Simulation summary

SevenNet-l3i5 (machine-learned potential) gives ordered LuAs0.5Sb0.5 in #166 a ΔE_f of -1.2 eV per atom.
r²SCAN predicts that ordered Sc0.25In0.25Al0.5N in #115 (at a pressure of 10 GPa) has a volume per atom of 12 Å^3/atom.
r²SCAN+rVV10 predicts that Ti2V3P5 in R-3m has a magnetization M of 0.0 Bohr magnetons per atom.
In the lab, unstrained SnO2 (P42/mnm) shows a band gap of 3.6 eV (bulk). LDA predicts that tetragonal rutile tin(IV) oxide ((100)-plane biaxial strain: -2.25%) has a computed smallest direct gap of 1.317 eV.